Calculations on FeCo2Ga3 (No. 123) with WC yield a net magnetic moment of 0.00 μB/formula unit.
With DFT (PBEsol), we obtain for Ra4Hg2SnBi (No. 123) a net magnetic moment of 0.00 μB/formula unit.
Calculations on BiPtSe (No. 198) with r2SCAN+rVV10 yield a net magnetic moment of 0.00 μB/formula unit.
Calculations on Cu3Fe2CoO6 (C2/m) with PBE+U (remark: another spin order may be lower) yield a net magnetic moment of 12.0 μB/formula unit.
Calculations on Sc2PtIn (Fm-3m) with r2SCAN meta-GGA yield a net magnetic moment of 0.00 μB/formula unit.
With HSE06 hybrid DFT, we obtain for Ba2SrIr2O9 (No. 194) (remark: the magnetic order is undecided) a net magnetic moment of 0.00 μB/formula unit.
With r2SCAN meta-GGA, we obtain for Cs3Rb2OsO6 (C2/m) a net magnetic moment of 1.00 μB/formula unit.
With r2SCAN meta-GGA, we obtain for NaMgIrH6 (No. 166) a net magnetic moment of 0.00 μB/formula unit.